DFT results

When tetragonal SnGe (space group I-4m2, #119) is calculated with PBEsol, the cell volume is 90.34 Å³ and the number of formula units Z is 2. We ran r2SCAN on orthorhombic PtCo4Ni3 (space group Pmm2, #25) and found that its cell volume (Z = 1) is 90.87 Å³. We ran PBEsol on orthorhombic Hf3Ru4Ge4 (space group Immm, #71) and found that its volume of the conventional unit cell is 352.2 Å³ and its number of formula units Z is 2. We ran PET-MAD-S 1.6 (machine-learned potential) on hexagonal yttrium monoaluminate and found that its cell volume is 117.6 Å³, its number of formula units Z is 2 and its volume per atom is 11.76 Å³. When cubic Li4Br3Cl (space group Pm-3m, #221) is calculated with r2SCAN, the cell volume V is 158.4 Å³ and the number of formula units Z is 1. We ran r2SCAN on rhombohedral VTaC2 (space group R-3m, #166) and found that its unit-cell volume (hexagonal axes, 12 atoms) is 120.9 Å³. When YCu2Ga (space group Fm-3m) is calculated with LDA, the conventional cell volume (Z = 4) is 246.4 Å³. When Al3BP4 (space group Cm) is calculated with MACE-MPA-0 (machine-learned potential), the unit cell volume (Z = 2) is 298.2 Å³ and the volume per atom is 18.64 Å³.